compound & symmetry & method & isochoric heat capacity (50 K) [J/(mol K)] & isochoric heat capacity (100 K) [J/(mol K)] & isochoric heat capacity (200 K) [J/(mol K)] & isochoric heat capacity (298 K) [J/(mol K)] & isochoric heat capacity (600 K) [J/(mol K)] & isochoric heat capacity (1000 K) [J/(mol K)] \\
\hline
AgZrSi2O7 & #5 & r2SCAN meta-GGA & 33 & 80 & 148 & 189 & 243 & 262 \\